formula  symmetry  functional  result
LiScPb$_{2}$O$_{6}$  P-31m, no. 162  PBEsol  unit cell volume 126.4 Å³; number of formula units Z 1
VFe$_{6}$Ir  P4/mmm, no. 123  SevenNet-0 (machine-learned potential)  unit cell volume (8 atoms) 96.42 Å³; volume per atom 12.05 Å³